DFT results

Q: What does r2SCAN+rVV10 give for CaCN$_{2}$ in R$\bar{3}$m?
A: The unit-cell volume (hexagonal axes, 12 atoms) is 171.6 Å³ and the volume per atom is 14.30 Å³.

Task: estimate the r2SCAN result for Y3Mg2Pd3In in Amm2.
Answer: unit-cell volume 390.8 Å³ and number of atoms in the cell 18

Q: What does r2SCAN give for Bi8CuIn3Nb4O28 in P1?
A: The unit-cell volume is 626.1 Å³ and the number of formula units Z is 1.

Task: estimate the r2SCAN result for SnAlBa$_{3}$F$_{5}$ in R$\bar{3}$m.
Answer: unit-cell volume (hexagonal axes, 60 atoms) 1334 Å³ and volume per atom 22.24 Å³

Q: What does PBEsol give for Pb3ZrTi2O9 in Pmm2?
A: The unit-cell volume is 199.6 Å³ and the number of formula units Z is 1.

Task: estimate the PBE result for Cd2SeTe in P3m1.
Answer: unit-cell volume (4 atoms) 130.7 Å³

Task: estimate the EAM (force field) result for PtNi$_{3}$Co$_{2}$Fe$_{2}$ in I4mm.
Answer: unit-cell volume (16 atoms) 181.7 Å³

Task: estimate the PET-OMat-S (machine-learned potential) result for ZnSrBa$_{2}$S$_{4}$ in Cmmm.
Answer: unit-cell volume 474.3 Å³ and number of formula units Z 2

Task: estimate the r2SCAN+rVV10 result for InSnBSe5 in P-1.
Answer: unit-cell volume (Z = 8) 1697 Å³

Q: What does HSE06 give for MgSrCa$_{2}$ in Cmmm?
A: The unit-cell volume is 328.8 Å³, the number of atoms in the cell is 8 and the volume per atom is 41.09 Å³.

Task: estimate the HSE06 result for Ir$_{2}$CoScB$_{2}$ in Cccm.
Answer: unit-cell volume (Z = 4) 285.8 Å³ and volume per atom 11.91 Å³

Task: estimate the r2SCAN+rVV10 result for Ga$_{2}$KI$_{2}$Br$_{5}$ in P1.
Answer: unit-cell volume 350.8 Å³ and number of atoms in the cell 10

Q: What does SevenNet-l3i5 (machine-learned potential) give for Al$_{2}$B$_{4}$SbAs$_{5}$ in Cm?
A: The unit-cell volume is 414.3 Å³ and the number of atoms in the cell is 24.

Q: What does SCAN give for PbGe in P$\bar{3}$m1?
A: The unit-cell volume (8 atoms) is 253.3 Å³.

Task: estimate the PBEsol result for Cu$_{3}$Ir in P$\bar{6}$m2.
Answer: unit-cell volume 49.28 Å³, number of formula units Z 1 and volume per atom 12.32 Å³

Q: What does r2SCAN give for Nd3BiO6 in R-3?
A: The unit-cell volume (hexagonal axes, Z = 6) is 1036 Å³.

Task: estimate the r2SCAN+rVV10 result for AgLi$_{3}$Ge in P6$_{3}$mc.
Answer: unit-cell volume 314.4 Å³ and number of atoms in the cell 20

Q: What does r2SCAN give for Ga$_{2}$Hf$_{5}$C$_{3}$ in R$\bar{3}$m?
A: The unit-cell volume (hexagonal axes, Z = 3) is 464.7 Å³.

Task: estimate the r2SCAN result for BiNaS$_{2}$ in P4/mmm.
Answer: unit-cell volume (Z = 1) 91.13 Å³

Q: What does PBEsol give for PbSeO$_{4}$ in P2$_{1}$/c?
A: The unit-cell volume (Z = 4) is 359.4 Å³.

Q: What does PBE give for perovskite CsCdF3?
A: The unit-cell volume is 94.90 Å³, the number of atoms in the cell is 5 and the volume per atom is 18.98 Å³.

Task: estimate the PBEsol result for AuCu3-type Sn$_{3}$La.
Answer: unit-cell volume (Z = 1) 108.2 Å³ and volume per atom 27.04 Å³

Q: What does rev-vdW-DF2 give for SnGaNi in F$\bar{4}$3m?
A: The unit-cell volume (12 atoms) is 211.8 Å³.

Task: estimate the r2SCAN result for Mn$_{3}$Nb$_{2}$Ta in P4/mmm.
Answer: unit-cell volume (6 atoms) 85.08 Å³

Task: estimate the r2SCAN result for Th$_{3}$LaC$_{4}$ in R$\bar{3}$m.
Answer: unit-cell volume (hexagonal axes) 464.2 Å³, number of atoms in the cell 24 and volume per atom 19.34 Å³

Q: What does PET-OMat-S (machine-learned potential) give for CuTaGe in P6$_{3}$/mmc?
A: The unit-cell volume is 89.85 Å³ and the number of formula units Z is 2.

Q: What does r2SCAN give for Li$_{2}$RbF$_{3}$ in Cmc2$_{1}$?
A: The unit-cell volume is 313.4 Å³ and the number of atoms in the cell is 24.

Task: estimate the r2SCAN result for Ru$_{2}$Eu in Fd$\bar{3}$m.
Answer: unit-cell volume 441.4 Å³ and number of atoms in the cell 24

Task: estimate the r2SCAN+rVV10 result for TeO$_{2}$ in P4$_{1}$2$_{1}$2.
Answer: unit-cell volume (Z = 8) 446.6 Å³

Task: estimate the PET-MAD-S 1.6 (machine-learned potential) result for ZnRb$_{4}$P$_{2}$ in R$\bar{3}$m.
Answer: unit-cell volume (hexagonal axes) 804.0 Å³ and number of atoms in the cell 21

Q: What does HSE06 give for SnCdCa in P6$_{3}$/mmc?
A: The unit-cell volume is 163.9 Å³ and the number of atoms in the cell is 6.

Task: estimate the r2SCAN0 result for SnAg$_{2}$MgS$_{4}$ in P$\bar{4}$2m.
Answer: unit-cell volume (Z = 1) 189.6 Å³